Simulation summary

formula	theory	remark	n-type Schottky barrier [eV]	p-type Schottky barrier [eV]
titanium (10-10)/Sr4P2O (101)	r2SCAN+rVV10 with HSE06 band edges	this method failed a lab check: a barrier's change between two metals on one substrate	0.0379	1.87
Hf3Al3C5 (0001)/calcium sulfide (100), fit 2	r2SCAN+rVV10 with HSE06 band edges	this method failed a lab check: a barrier's change between two metals on one substrate	0.242	3.15
MgGa2 contact to CdZnTe2 (001)	r2SCAN with HSE06 band edges	this method failed its lab check	0.62	0.86
Nb2AlC (0001)/tantalum oxynitride (100)	r2SCAN+rVV10 with HSE06 band edges	this method failed a lab check: a barrier's change between two metals on one substrate	0.24	2.84